With GGA-PBEsol, we obtain for HgZnSeTe (P3m1, #156) a compression modulus of 49 GPa.
With r²SCAN, we obtain for Ba2SrO3 (Immm, #71) an electric field gradient (EFG) Vzz at barium nuclei of 4.61 ×10²¹ V/m², an EFG asymmetry parameter η at the Ba site of 0.38, a Ba quadrupolar coupling constant CQ (absolute value) of 26.3 MHz, a frequency of the uppermost Ba NQR line of 13.5 MHz, an electric field gradient (EFG) Vzz at strontium nuclei of -4.20 ×10²¹ V/m² and an EFG asymmetry parameter η at the Sr site of 0.95.
With HSE, we obtain for Rb3BP2 (C2/c) a high-frequency relative permittivity of 4.00, a refr. index of 2.00, a linear birefringence of 0.420, a below-bandgap Fresnel reflectance of 0.111 and an electronic polarizability αe of 22.8 Å³ per formula unit.
Calculations on TlBiSnBr6 (P42nm, #102) with r2SCAN+rVV10 yield a n(Sn 5s) per atom summed over filled states of 1.9, a mean energy of the filled tin 5s states measured from the valence band edge of -5.30 eV, a n(Sn 5p) per atom summed over filled states of 1.4, a n(Br 4p) per atom summed over filled states of 5.4 and a mean energy of the filled bromine 4p states measured from the valence band edge of -2.38 eV.